DFT results

V2IrC in P63/mmc (spin-orbit: if heavy) was studied in Eliashberg theory (on r2SCAN's linear response, with PBEsol's spin-orbit correction), where its r2SCAN superconducting transition temperature from isotropic Eliashberg theory including any spin-orbit correction equals 0.4 K, its superconducting transition temperature from anisotropic Eliashberg theory in r2SCAN, including any correction for spin-orbit coupling equals 0.5 K, its EPC constant λ equals 0.392, its logarithmically averaged phonon energy ħω_log equals 27.3 meV, its γ (r2SCAN, with SOC correction if any) equals 8.29 mJ/(mol K²) and its clean-limit London penetration depth (r2SCAN, with any spin-orbit correction) equals 52 nm.